## intermetallic CrRh$_{4}$AuGa$_{2}$ [P4/mmm]
r2SCAN results
(ρλ)_max (worst transport axis): 34.0 ×10⁻¹⁶ Ω m²

## intermetallic Zn$_{7}$Ga$_{12}$Al [R-3]
r2SCAN results
reflectivity at 450 nm: 85 %
reflectivity at 550 nm: 85 %
reflectivity at 633 nm: 84 %
reflectivity at 650 nm: 84 %